Calculated properties

Q: What does DFT-r2SCAN give for CaScNi2Ga [Imm2, orthorhombic]?
A: The unit-cell volume is 173.4 Å³, the number of atoms in the cell is 10 and the volume per atom is 17.34 Å³.

Q: What does DFT-r2SCAN give for AgZr2TeO8 [C2/m]?
A: The unit-cell volume (24 atoms) is 300.5 Å³.